Computed values

[r2SCAN] Ga₂In₈Ag (Immm, orthorhombic): permittivity at 633 nm (ε1) = -42, permittivity at 633 nm (ε2) = 18
[r2SCAN] RuB₃ (P6̄m2, hexagonal): shear modulus = 180 GPa, Young's modulus = 449 GPa